First-principles data

| crystal | symmetry | system | experiment | method | remark | result |
|---|---|---|---|---|---|---|
| Mn<sub>4</sub>ZnC<sub>2</sub>P | P-6m2 | - | - | r2SCAN+SOC | - | magnetic anisotropy energy density -1.13 MJ/m³; MAE -0.15 meV per magnetic atom; magnetic polarization J (spin only) 0.10 T |
| Ba<sub>11</sub>GaSb<sub>9</sub> | Iba2 | - | - | r2SCAN+rVV10 | - | V<sub>zz</sub>(Ga) 1.81 ×10²¹ V/m²; asymmetry parameter η of the Ga EFG tensor 0.90; Ga quadrupolar coupling magnitude 7.47 MHz; Ga NQR frequency ν<sub>NQR</sub> (highest line) 4.21 MHz |
| Nb5VMo2 | C2 | - | - | rVV10 | - | theoretical band-gap energy 0.00 eV |
| Ba<sub>6</sub>PtAgAu | P-31c | - | - | DFT-r2SCAN | - | minimum Ba–Pt interatomic distance 3.15 angstrom; minimum Ba–Au interatomic distance 3.27 angstrom; minimum Ba–Ag interatomic distance 3.42 angstrom |
| LiLaMo<sub>2</sub>O<sub>8</sub> | I-4 | - | - | r2SCAN shifted to the HSE06 gap | - | direct absorption onset at α = 1 μm⁻¹ 5.03 eV; theoretical optical absorption onset relative to E<sub>g</sub> 0.05 eV; direct absorption onset at α = 10 μm⁻¹ 5.30 eV; 589 nm absorption coefficient due to k-conserving transitions 0.00 per μm; ideal PCE at 0.5 μm absorber thickness (direct transitions only) 0.0 % |
| fcc Co(111) deposited on antifluorite K<sub>2</sub>S(111) | - | - | - | r2SCAN+rVV10 | - | shortest nearest-neighbour distance across the interface 3.20 angstrom; potential step due to the interface dipole 2.00 eV |
| Y2(CO3)3 | I213 | interstitial O | - | r2SCAN with HSE06 band edges | - | (+1/+2) defect level above the top of the valence band 0.30 eV; (+1/+2) defect level below the bottom of the conduction band 7.43 eV; (0/+1) defect level above the top of the valence band 1.81 eV; (0/+1) defect level below the bottom of the conduction band 5.92 eV |
| Ca<sub>2</sub>CoRh<sub>4</sub>B<sub>4</sub> | Fmmm | - | - | DFT-r2SCAN | - | resistivity–mean free path product along the worst axis 35.0 ×10⁻¹⁶ Ω m² |
| CdIn<sub>4</sub>P<sub>4</sub>S | R3m | -1% biaxial strain in the (0001) plane | - | DFT-HSE06 | - | theoretical band-gap energy 1.36 eV |
| WN | Pm-3m | - | - | DFT-r2SCAN | - | temperature coefficient of resistivity at 300 K 0.39 % per K; resistivity ρ at T = 77 K 2.8 uOhm cm; ρ<sub>wire</sub> (8 nm, 300 K, best of three axes) 35 uOhm cm; current-weighted electron mean free path at 300 K 6.5 nm; Drude relaxation time at 300 K 8.4 fs; Wiedemann–Franz estimate of κ<sub>e</sub> at T = 300 K 38 W/(m·K) |
| Ca2Al2O5 | Fmmm | holes | - | HSE06+SOC | - | thermoelectric power at 900 K and a carrier density of 1e+18 cm⁻³ 683 uV/K; thermoelectric power at 900 K and a carrier density of 1e+19 cm⁻³ 484 uV/K; thermoelectric power at 900 K and a carrier density of 1e+20 cm⁻³ 286 uV/K; thermoelectric power at 900 K and a carrier density of 1e+21 cm⁻³ 101 uV/K |
| AgInTe<sub>2</sub> | Pna2<sub>1</sub> | - | - | HSE06+SOC | - | relaxation-time-normalized electrical conductivity of the undoped crystal parallel to the a axis at 600 K 0.00070 ×10¹⁸ per Ω m s; relaxation-time-normalized electrical conductivity of the undoped crystal parallel to the a axis at 900 K 0.019 ×10¹⁸ per Ω m s; intrinsic electrical conductivity in the b direction divided by the relaxation time at 600 K 0.00067 ×10¹⁸ per Ω m s; intrinsic electrical conductivity in the b direction divided by the relaxation time at 900 K 0.019 ×10¹⁸ per Ω m s; intrinsic c-axis conductivity normalised by the relaxation time τ at 600 K 0.00076 ×10¹⁸ per Ω m s; intrinsic c-axis conductivity normalised by the relaxation time τ at 900 K 0.022 ×10¹⁸ per Ω m s |
| GeSiCl | P-3m1 | - | - | r2SCAN+rVV10 | - | cell volume per atom 24.2 Å^3/atom |
| NiAu | P4/nmm | - | - | DFT-r2SCAN | doubtful: two programs disagree under PBEsol | lattice constant c 7.021 angstrom; maximum first-shell Ni–neighbour separation r<sub>max</sub> 3.067 angstrom |
| Sr<sub>2</sub>Pd<sub>3</sub>SnAs<sub>4</sub> | P-4m2 | - | - | DFT-r2SCAN | - | mean imaginary part of the interband dielectric function from 800 to 2500 nm 32 |
| TlNbWO<sub>6</sub> | Imma | - | - | DFT-r2SCAN | - | theoretical smallest direct gap including spin–orbit coupling (SOC) 3.30 eV |
| K<sub>2</sub>MoO<sub>3</sub>(C<sub>2</sub>O<sub>4</sub>)·H<sub>2</sub>O | P2<sub>1</sub>/c | - | - | r2SCAN+U+rVV10 | - | m<sub>h</sub>* (12° from a*) 25 m0; effective mass of holes in the b direction 27 m0 |
| ZnSeO4 | Pmn21 | - | ZnSeO4 (phase not stated): formation enthalpy = -664.73 kJ/mol (298.15 K, solution calorimetry) | DFT-r2SCAN | - | formation energy from the elements -1.00 eV atom⁻¹ |
| Re<sub>3</sub>Sn | Pm-3n | - | - | DFT-PBEsol | - | D(E) averaged from about 0.2 eV below to about 0.2 eV above E<sub>F</sub> 1.013 states/eV per atom |
| CaAuMgSi2 | I-4m2 | - | - | DFT-r2SCAN | - | density 5.469 g/cm³; mean nearest-neighbour distance 2.611 angstrom; unit cell dimension a 4.207 angstrom; lattice constant c 10.90 angstrom; average Au-site bond length (8 nearest neighbors) 2.800 angstrom |
| NaAg<sub>2</sub>PS<sub>4</sub> | I-42m | - | - | DFT-r2SCAN | - | energy separation between the two highest valence bands 0.20 eV |
| ordered Hg<sub>0.25</sub>Cd<sub>0.75</sub>Te | P-4m2 | - | - | r2SCAN+SOC | The undoped crystal's own electrons and holes change the coefficient by 10 μV/K or more up to 10¹⁸ per cm³ at 600 K and up to 10¹⁹ at 900 K, and the second set's often at heavier doping and lower temperature too. Those values, of which some even have their sign reversed, hang on the gap, and on giving electrons and holes the same relaxation time. r2SCAN usually makes a gap too narrow. HSE06 gives these bands a gap of 0.84 eV | carrier concentration n = p in the undoped material at 300 K 1.8e+14 per cm³; carrier concentration n = p in the undoped material at 600 K 6.5e+16 per cm³; carrier concentration n = p in the undoped material at 900 K 6.5e+17 per cm³ |
| RbCeZnTe<sub>3</sub> | Cmcm | - | - | r2SCAN+rVV10 | - | largest sphere-integrated spin magnetic moment 1.05 Bohr magnetons |
| HgZnS2 | P3m1 | - | - | PET-OMAD-S (machine-learned potential) | - | elastic modulus C<sub>44</sub> 20.14 GPa; ν (Hill average) 0.347; speed of sound (longitudinal, polycrystalline) 3.900 km s⁻¹; aggregate shear-wave velocity V<sub>S</sub> 1.887 km s⁻¹; Debye temperature derived from elastic moduli 225.0 K |